DFT results

compound; space group; functional; E above hull [meV atom⁻¹]; E_coh [eV per atom]; ρ_calc [g/cc]
SiPN3; No. 9; r²SCAN; 17; 5.29; 2.99